Computed values

MACE-MPA-0+D3(BJ) (machine-learned potential) run on Sr3ZnTaNbO9 in P3m1 finished: unit cell volume (Z = 1) = 197.4 Å³
PET-OMAD-S (machine-learned potential) run on FeNi3Al4 in P4/mmm finished: volume of the unit cell = 93.05 Å³, number of formula units Z = 1
GGA-PBEsol run on HfZn in No. 123 finished: unit cell volume (2 atoms) = 34.53 Å³
r²SCAN run on NiZnAl4 in P4/mmm finished: volume of the conventional unit cell (6 atoms) = 86.22 Å³, volume per atom = 14.37 Å³
r2SCANh run on PbTe4Y2 in No. 10 finished: unit cell volume (7 atoms) = 252.0 Å³
HSE run on In5N6Sc in No. 25 finished: cell volume (Z = 1) = 183.8 Å³
r²SCAN run on MnRh2 in No. 62 finished: unit cell volume (12 atoms) = 164.5 Å³
SevenNet-l3i5+D3(BJ) (machine-learned potential) run on CsF3Ge in No. 11 finished: conventional cell volume = 227.7 Å³, number of atoms in the cell = 10, volume per atom = 22.77 Å³
r²SCAN run on Ge3Li4 in No. 12 finished: unit cell volume = 486.9 Å³, number of formula units Z = 4, volume per atom = 17.39 Å³
r²SCAN run on In2NAs in R3m finished: cell volume (hexagonal axes, 24 atoms) = 515.8 Å³
GGA-PBEsol run on Ge2BiSbTe5 in Cm finished: volume of the unit cell = 548.5 Å³, number of formula units Z = 2, volume per atom = 30.47 Å³
r2SCAN+SOC run on C3NbSi2 in No. 186 finished: cell volume (12 atoms) = 139.6 Å³